First-principles data

Compound & Space group & Functional & Unit cell volume [Å³] & Number of atoms in the cell \\
\hline
Sn₄PbSe₅ & No. 87 & hybrid DFT (HSE06) & 552.2 & 20 \\